When Ba6MgCu in I4/mmm, tetragonal is calculated with PBEsol, the unit-cell volume is 731.4 Å³ and the number of atoms in the cell is 16.

When Zr3Ga3Al in C2/m, monoclinic is calculated with PET-MAD-S 1.6 (machine-learned potential), the conventional cell volume is 522.1 Å³, the number of formula units Z is 4 and the volume per atom is 18.65 Å³.

When SrNb2Au2 in I4/mmm, tetragonal is calculated with HISS, the cell volume V is 220.8 Å³ and the number of formula units Z is 2.

We ran HSE06 on Nb2Co4Al3 in P-3m1, trigonal (remark: doubtful) and found that its unit cell volume (Z = 1) is 123.4 Å³.

We ran SevenNet-l3i5 (machine-learned potential) on BaFCl in P4/nmm, tetragonal and found that its unit-cell volume is 146.0 Å³ and its number of formula units Z is 2.

We ran r2SCAN-L on hexagonal close-packed Zn and found that its unit cell volume (2 atoms) is 30.44 Å³ and its volume per atom is 15.22 Å³.

We ran PBEsol on LaTaO4 in I4_1/amd, tetragonal and found that its unit-cell volume is 390.3 Å³ and its number of formula units Z is 4.

When Hf15In4Al in P4/mmm is calculated with r2SCAN, the cell volume V is 424.2 Å³ and the number of formula units Z is 1.

When KOsF6 in R-3, rhombohedral is calculated with SevenNet-0 (machine-learned potential), the unit-cell volume (hexagonal axes) is 382.5 Å³ and the number of atoms in the cell is 24.

We ran r2SCAN on RuC in P-6m2 and found that its unit cell volume is 19.68 Å³ and its number of formula units Z is 1.

When In6AlSb7 in I-4m2, tetragonal is calculated with LDA, the conventional cell volume is 922.8 Å³, the number of formula units Z is 2 and the volume per atom is 32.96 Å³.

When CaNbO3 in Pnma, orthorhombic is calculated with SevenNet-0 (machine-learned potential), the unit-cell volume is 253.2 Å³, the number of formula units Z is 4 and the volume per atom is 12.66 Å³.